1. HfZrMnCo [P4mm]: r2SCAN meta-GGA free-carrier plasma frequency 3.18 eV, root-mean-square Fermi velocity 3.01 ×10⁵ m/s, ρλ 16.1 ×10⁻¹⁶ Ω m², minimum plasma frequency 1.31 eV, max. plasma freq. 3.78 eV, ρ0λ along the best axis 11.5 ×10⁻¹⁶ Ω m²